Simulation summary

Within band alignment in G0W0 (on r²SCAN's bands), the (10-1) surface of Bi2AsS2 (space group P-1) (atoms: as cut) is found to have a surface ionisation energy by G0W0 of 5.21 eV and a surface electron affinity by G0W0 of 4.21 eV.